Calculated properties

Within r²SCAN, cubic PtAlSn [F4̄3m] is found to have a lowest q = 0 optical phonon frequency ν_opt (minus sign if imaginary) of 166.3 1/cm, a λep of 0.420 and an electronic mean free path at T = 300 K of 13.09 nm.
C15H15FN2O3 [P-1] was studied in r²SCAN+rVV10, where its mean Bader basin volume V_Bader of C equals 8.4 Å3, its mean Bader basin volume V_Bader of H equals 6.3 Å3, its mean Bader basin volume V_Bader of O equals 18.9 Å3, its mean Bader basin volume V_Bader of N equals 12.4 Å3 and its mean Bader basin volume V_Bader of F equals 15.8 Å3.
monoclinic CaAs₃ [C2/m] was studied in HSE, where its net magnetic moment μ equals 0.0 μB per atom.
Within r²SCAN, a Ta₃Sb/3C-SiC(110) Schottky contact is found to have an energy per unit interface area of 1.79 J m-2.
Within r²SCAN with HSE06 band edges, an Al atom occupying a Zn lattice site (Al_{Zn}) in triclinic BiZn₂VO₆ [P1̄] (Wyck. 2i, x/a = 0.28, y/b = 0.91, z/c = 0.59) (remark: further charges may be stable) is found to have a transition level ε(+1/0) measured from the VBM of 3.14 eV and a transition level ε(+1/0) measured down from the CBM of 0.91 eV.
Within r²SCAN, rhombohedral Ba₁₂Ag₆N [R3̄] is found to have a net magnetic moment μ of 0.0 μB per atom.
Within r²SCAN with HSE06 band edges, a ScP/AlAs(001) Schottky contact (remark: this method failed its lab check) is found to have an electron Schottky barrier of 0.60 eV and a hole Schottky barrier of 1.39 eV.
orthorhombic Sc₅Bi₄S [Immm] was studied in GGA-PBEsol, where its E_form equals -0.9 eV atom⁻¹.
trigonal Tl₂Pd₃PtS₆ [P3̄m1] was studied in r²SCAN, where its normalized first moment of the occupied Pt 5d projected density of states about the VBM equals -3.75 eV, its S 3p electron count per atom (filled states) equals 4.5 and its normalized first moment of the occupied S 3p projected density of states about the VBM equals -3.10 eV.
monoclinic Sr₂ZnRuO₆ [P2₁/c] was studied in r²SCAN, where its plasma frequency ωp equals 1.38 eV, its root-mean-square Fermi velocity equals 1.38 ×10⁵ m/s, its ρ·λ equals 38.1 ×10⁻¹⁶ Ω m², its plasma frequency along the direction where it is lowest equals 1.31 eV, its largest intraband plasma frequency equals 1.46 eV and its best-axis ρλ equals 35.3 ×10⁻¹⁶ Ω m².
Within SOGGA, orthorhombic Mn₆Al₅Ge [Cmmm] is found to have a net magnetic moment μ of 0.8 μB per atom.
ZnHf3N2 [P63/mmc] was studied in r²SCAN, where its bandgap calculated with spin–orbit coupling (SOC) equals 0.00 eV.
orthorhombic Mg₅Au₆Sn [Cmmm] was studied in r²SCAN, where its computed energy band gap equals 0.0 eV.
Within r²SCAN+rVV10, CH3NH3AsO2·H2O [P21] is found to have a hole eff. mass (a direction) of 1.3 m0 and an effective hole mass parallel to b of 1.4 m0.
Within r²SCAN, tetragonal ScTiCu [P4/nmm] is found to have a Sc 3d electron count per atom (filled states) of 1.9, a band center ε_3d − EF of occupied Sc states of -1.21 eV, a Ti 3d electron count per atom (filled states) of 3.0, a band center ε_3d − EF of occupied Ti states of -1.38 eV, a Cu 3d electron count per atom (filled states) of 9.7 and a band center ε_3d − EF of occupied Cu states of -3.50 eV.
orthorhombic K₃Ir(CN)₆ [Pbcn] was studied in r²SCAN shifted to the HSE06 gap, where its direct absorption onset at α = 1 μm⁻¹ equals 7.03 eV, its computed onset energy in excess of the band gap Eg equals 0.06 eV, its direct absorption onset at α = 10 μm⁻¹ equals 7.11 eV, its 589 nm absorption coefficient due to k-conserving transitions equals 0.00 per μm and its limiting efficiency of a 0.5-micrometre-thick solar cell based on the direct absorption spectrum equals 0.0 %.
2H-SnS2 [P-3m1] was studied in BEEF-vdW, Reuss's bound, as under hydrostatic pressure, where its bulk elastic modulus equals 16 GPa. In experiments on it, the bulk modulus is 29 GPa (berndtite, single crystal, isothermal, linear P-V fit to 5 GPa, static compression).
A N atom occupying an O lattice site (NO) in B1 SrO was studied in r²SCAN with HSE06 band edges, where its transition level ε(+1/0) measured from the VBM equals 1.18 eV, its transition level ε(+1/0) measured down from the CBM equals 3.62 eV, its transition level ε(0/-1) measured from the VBM equals 2.59 eV and its transition level ε(0/-1) measured down from the CBM equals 2.21 eV.
Within HSE, the (10-12) surface of SrCa2O3 [P-3m1] (ending in SrCa2O3 over SrCa2O3, from the bulk band edges) is found to have a surface ionization potential of 4.8 eV.
Within r²SCAN, orthorhombic Sc₅NbCo₆ [Immm] is found to have a magnetic moment on the niobium atom of -0.37 Bohr magnetons.
Within r²SCAN, the (110) tetragonal Nb₅Cu₄Si₄ surface [I4/m] (outermost layer Cu, subsurface NbCuSi) is found to have a mean tensile surface stress (τ11 + τ22)/2 of -0.2 N/m.
Within r²SCAN with HSE06 band edges, a Ni₂Ga₃/GaAs(110) Schottky contact (remark: this method failed its lab check) is found to have an electron Schottky barrier of 0.67 eV and a hole Schottky barrier of 0.56 eV.
Within PBEsol+SOC, K2CoF2Br2 [C2/m] is found to have a maximum atom-resolved spin moment of 2.539 Bohr magnetons and a highest atom-resolved orbital moment mL in absolute value of 0.191 Bohr magnetons.
triclinic C₁₈H₁₆ClN₃O₂ [P1̄] was studied in r²SCAN+rVV10, where its hull distance equals 250 meV per atom, its cohesive energy Ec equals 5.05 eV atom⁻¹ and its density equals 1.45 g cm⁻³.